First-principles data

| crystal | space group | method | result |
|---|---|---|---|
| Cs3NiO2 | P42/mnm | PBE | conventional cell volume 346.8 Å³; number of atoms in the cell 12 |
| VTi4S6Se4 | P3m1, No. 156 | rVV10 | conventional cell volume (15 atoms) 306.3 Å³; volume per atom 20.42 Å³ |